Computed values

## ZrO2 [No. 137], +4.5% shear strain between [100] and [001]
DFT-PBEsol results
lowest Γ-point phonon frequency excluding acoustic modes (imaginary reported as negative): 124.2 cm^-1
κ_l,avg (300 K): 5.434 W/(m·K)
300 K lattice thermal conductivity (LTC) transverse to the c axis: 5.942 W/(m·K)
c-axis lattice thermal conductivity at 300 K: 4.419 W/(m·K)
mean phonon thermal conductivity κ_ph at 300 K, excluding phonon-isotope scattering: 5.453 W/(m·K)
experiment: unstrained ZrO2 (P42/nmc): thermal conductivity = 2.3 W/(m K) (TZP ceramic); unstrained ZrO2 (tetragonal (Y-TZP), P42/nmc): thermal conductivity = 3 W/(m K) (ceramic, yttria-stabilised)

## WP2 [No. 12], -3% biaxial strain in the (100) plane
DFT-r2SCAN results
lowest Γ-point phonon frequency excluding acoustic modes (imaginary reported as negative): 139.2 cm^-1

## ZrMoS4 [No. 8]
r2SCAN+D3(BJ) results
lowest Γ-point phonon frequency excluding acoustic modes (imaginary reported as negative): 108.8 cm^-1

## Ba2SrZnS4 [No. 65]
DFT-r2SCAN results
lowest Γ-point phonon frequency excluding acoustic modes (imaginary reported as negative): -128.8 cm^-1
mean high-frequency relative permittivity: 5.090
direction-averaged n(0): 2.256

## CrRh [No. 123]
DFT-r2SCAN results
lowest Γ-point phonon frequency excluding acoustic modes (imaginary reported as negative): 159.7 cm^-1

## HgInPTe [No. 160], +1.5% biaxial strain in the (10-10) plane
DFT-r2SCAN results
lowest Γ-point phonon frequency excluding acoustic modes (imaginary reported as negative): 29.72 cm^-1

## LaNbO4 [No. 13], on the lattice of LuNbO4
DFT-PBEsol results
lowest Γ-point phonon frequency excluding acoustic modes (imaginary reported as negative): 100.8 cm^-1
mean high-frequency relative permittivity: 5.392
direction-averaged n(0): 2.322
experiment: unstrained LaNbO4 (fergusonite, C2/c): refractive index = 2.077 (single crystal, least principal value)

## FeCo2Ga3 [No. 123]
PET-OMat-S (machine-learned potential) results
lowest Γ-point phonon frequency excluding acoustic modes (imaginary reported as negative): 117.9 cm^-1

## Ga2S3 [Imm2], +1% biaxial strain in the (001) plane
DFT-PBEsol results
lowest Γ-point phonon frequency excluding acoustic modes (imaginary reported as negative): 77.03 cm^-1

## pyrite-type GeN2
DFT-r2SCAN results
lowest Γ-point phonon frequency excluding acoustic modes (imaginary reported as negative): 226.9 cm^-1
mean high-frequency relative permittivity: 6.699
direction-averaged n(0): 2.588
refractive index difference n_e − n_o: 0.000

## KLiCdTe2 [No. 119]
DFT-PBEsol results
lowest Γ-point phonon frequency excluding acoustic modes (imaginary reported as negative): 58.14 cm^-1
mean high-frequency relative permittivity: 6.331
c-axis lattice thermal conductivity at 300 K: 0.514 W/(m·K)
direction-averaged n(0): 2.516

## Zn2SSe [No. 31]
DFT-r2SCAN results
lowest Γ-point phonon frequency excluding acoustic modes (imaginary reported as negative): 66.10 cm^-1
κ_l,avg (300 K): 16.95 W/(m·K)
mean phonon thermal conductivity κ_ph at 300 K, excluding phonon-isotope scattering: 17.80 W/(m·K)

## Mo3Rh [No. 223]
DFT-r2SCAN results
lowest Γ-point phonon frequency excluding acoustic modes (imaginary reported as negative): 99.60 cm^-1

## NiPt2 [No. 139]
BEEF-vdW results
lowest Γ-point phonon frequency excluding acoustic modes (imaginary reported as negative): 92.01 cm^-1

## InGa2Al2As5 [I-4m2], +3% uniaxial strain along [110], other dimensions held
DFT-HSE06 results
lowest Γ-point phonon frequency excluding acoustic modes (imaginary reported as negative): 56.10 cm^-1

## Mg2AsP7 [No. 1], -1% biaxial strain in the (001) plane
PET-MAD-S 1.6 (machine-learned potential) results
lowest Γ-point phonon frequency excluding acoustic modes (imaginary reported as negative): 110.3 cm^-1